Computed values

At the r2SCAN + spin-orbit coupling level, electrons in RbLaS2 [R-3m] shows a Seebeck coefficient (1e+18 cm⁻³ doping, 600 K) of -645 μV/K, a Seebeck coefficient (1e+19 cm⁻³ doping, 600 K) of -447 μV/K, a Seebeck coefficient (1e+20 cm⁻³ doping, 600 K) of -253 μV/K and a Seebeck coefficient (1e+21 cm⁻³ doping, 600 K) of -93 μV/K.
According to DFT (r2SCAN), Hf4IrTl [P4/mmm, no. 123] has a hyperbolic window width ΔE of 0.00 eV, a C* (CIE L*C*h) of 2, a perceptual lightness L* of 78, an a* value of -2, a CIELAB b* of 0.0 and a minimum principal-axis plasma energy ħω_p,min of 2.03 eV.